[PBEsol] FePt3B4 [Pmm2]: cell volume V (8 atoms) = 79.01 Å³
[PET-OMat-S (machine-learned potential)] TiCoAl2 [P4/mmm]: unit cell volume (Z = 1) = 55.51 Å³, volume per atom = 13.88 Å³
[SOGGA] Mg2Cd2SeTe3 [Amm2]: cell volume (16 atoms) = 507.8 Å³
[PBE] HfC [P63/mmc]: unit cell volume = 59.46 Å³, number of atoms in the cell = 4
[SevenNet-l3i5 (machine-learned potential)] Ta4NbC5 [I4/m]: unit-cell volume = 225.8 Å³, number of atoms in the cell = 20
[MACE-MPA-0 (machine-learned potential)] Si5CGe4 [R3m]: unit-cell volume (hexagonal axes, 30 atoms) = 586.8 Å³
[r2SCAN+rVV10] Rb2Sn2O3 [R-3m]: conventional cell volume (hexagonal axes, 21 atoms) = 476.7 Å³, volume per atom = 22.70 Å³
[r2SCAN] TiW8 [I4/mmm]: unit cell volume (Z = 2) = 286.5 Å³
[GFN1-xTB (tight binding)] Al6P5As [C222]: conventional cell volume = 514.8 Å³, number of formula units Z = 2, volume per atom = 21.45 Å³
[PBEsol] NbNiCo4 [F-43m]: conventional cell volume (Z = 4) = 275.4 Å³
[r2SCAN] BaSr2S3 [Immm]: cell volume (12 atoms) = 372.6 Å³
[rigid-ion Morse (force field)] Sn2SiGeO8 [I-4m2]: conventional cell volume (24 atoms) = 269.2 Å³